Computed values

Q: What does r2SCAN+rVV10 give for KCuTe in P63/mmc?
A: The density is 4.56 g/cm³ and the cohesive energy is 3.21 eV/atom.

Q: What does r2SCAN+rVV10 give for Cs2AgSbI6 in P-3m1?
A: The magnetic moment is 0.00 μB per atom.

Task: estimate the r2SCAN meta-GGA result for CsPd3Pb5 in P6/mmm.
Answer: volume 30.3 Å³ per atom

Q: What does r2SCAN meta-GGA give for LiDyTi2O6 in Pmn21?
A: The hydrostatic piezoelectric coefficient is 15.1 pC/N, the least principal strain coefficient in a field along the polar axis is -7.6 pC/N, the largest piezoelectric shear coefficient is 74.1 pC/N and the largest coupling of a shear thickness vibration is 36.4 %.